Simulation summary

formula, space group, system, theory, remark, result
La6MgAg, I4/mmm, -, r2SCAN, -, product of resistivity and electron mean free path along the least favourable axis 76.1 ×10⁻¹⁶ Ω m²
In5P2As3, I-4m2, -, PBEsol, -, lowest ω_opt(Γ) (< 0 if imaginary) 43.56 cm-1
SrV2O6, C2/m, -, r2SCAN, -, bulk modulus K 26 GPa
Sr3Cr2O8, P1, -, r2SCAN+U, -, Curie point temperature 21 K; magnetic transition temperature (MFA) 38 K; Curie–Weiss θ 38 K; magnon bandwidth 35 meV; magnon stiffness constant D 47 meV Å²; Aex 0.21 pJ/m
SrPb2PtO6, P21/c, -, r2SCAN, -, number of 2p electrons per oxygen atom in filled states 4.9; centre of gravity of the occupied O 2p states with respect to the Fermi energy -3.55 eV
V4GaC2S, P-6m2, -, r2SCAN, -, Vzz at the S nucleus 2.16 ×10²¹ V/m²; EFG asymmetry parameter η at the S site 0.00; magnitude of e²qQ/h at the S site 3.63 MHz; highest ν_NQR(S) 1.81 MHz
TaTi3P4, C2, at a pressure of 16 GPa, PBEsol, -, volume per atom 14 A^3/atom
Rb3ZnNi2F9, P-3m1, -, r2SCAN+U, -, shear modulus G 44.9 GPa; tensile modulus 115 GPa; Poisson coefficient 0.28; calculated density 4.95 g/cc; inverse volume compressibility 84.9 GPa; universal elastic anisotropy index 0.00
Zr6N, P-31m, -, r2SCAN, -, spectral width of the hyperbolic regime 0.00 eV; ⟨ε2^inter⟩ (800–2500 nm) 43
KCoSbF6, P3, -, r2SCAN+U, -, absolute value of the spin moment μS at the Co site (SOC included) 2.61 Bohr magnetons; net spin moment μS from a spin-orbit calculation 3.00 μB per formula unit
Yb4P2O, I4/mmm, -, PBEsol, -, formation energy per atom -1.9 eV per atom
LaZnGa, P63/mmc, -, HISS, -, density of states within about 0.2 eV of the Fermi energy 0.307 states/eV per atom
chalcopyrite NaPN2, -, -, "a model fitted to full electron-phonon transport (PBEsol, on bands fitted to HSE06's)", -, "highest direction-averaged hole power factor (PF), modeled by a fit to full matrix elements 17 μW/(cm K²)"
Bi3O2F5, Pnma, -, r2SCAN, has imaginary modes; without LO-TO splitting, highest-frequency Γ mode without LO–TO splitting 522 cm-1
NaMn11Ge11O32(CO4), P1, -, HSE06, the magnetic order is undecided, total magnetic moment per atom 0.1 μ_B/atom
GeSb2Te4(0001)/BaTe(100), -, -, r2SCAN+rVV10 with HSE06 band edges, -, valence band offset Ev(GeSb2Te4) − Ev(BaTe) 0.51 eV
CmMnSbO, P4/nmm, -, r2SCAN, -, average Bader volume of Cm 19.1 Å^3; mean Mn Bader volume 15.0 Å^3; mean Sb Bader volume 34.4 Å^3; mean O Bader volume 12.8 Å^3
monolayer MoSSe (Se side down) on Y(0001), -, -, r2SCAN+rVV10, -, Wad (unrelaxed) 1.622 J/m2; interface distance d 2.46 Å; contact work function 3.330 eV; VL shift on addition of the two-dimensional layer 1.670 eV
KInF3, C2/m, -, r2SCAN shifted to the HSE06 gap, -, long-wavelength refractive index 1.57; clamped-ion dielectric permittivity ε(∞) 2.46; n(589 nm) 1.60; static electronic birefringence 0.075; 589 nm birefringence 0.100; Abbe coefficient 25
NaCl(110)/ThO2(110) interface, -, -, r2SCAN+rVV10, -, work of separation (WoS) 1.04 J/m2; minimum atom–atom distance between film and substrate 2.36 Å; interfacial dipole 2.02 eV
La2Au3Al4Si2, Cmmm, -, r2SCAN, -, Vzz at the La nucleus 5.34 ×10²¹ V/m²; magnitude of e²qQ/h at the La site 26.6 MHz; highest ν_NQR(La) 5.70 MHz; Vzz at the Si nucleus 3.20 ×10²¹ V/m²
Fd-3m Ge(111) on P63/mmc Sc2O2S(0001), -, -, r2SCAN+rVV10, -, work of separation (WoS) 0.69 J/m2; minimum atom–atom distance between film and substrate 1.98 Å; interfacial dipole 0.77 eV
Bi2Ge3Te6, R-3m, -, r2SCAN with spin–orbit coupling, "The undoped crystal's own electrons and holes change the coefficient by 10 μV/K or more up to 10¹⁸ per cm³ at 300 K, up to 10²⁰ at 600 K and up to 10²⁰ at 900 K, and the second set's often at heavier doping and lower temperature too. Those values hang on the gap, and on giving electrons and holes the same relaxation time. r2SCAN usually makes a gap too narrow. HSE06 gives these bands a gap of 0.19 eV", undoped a-axis Seebeck coefficient at 300 K 120 μV/K; undoped a-axis Seebeck coefficient at 600 K 91 μV/K
In2Ga3P4Sb, R3m, "biaxial ε∥ = -1.6%, (0001) plane", PET-MAD-S 1.6 (machine-learned potential), -, strain energy 5.594 meV atom⁻¹; mean biaxial stress (tension positive) -2.358 GPa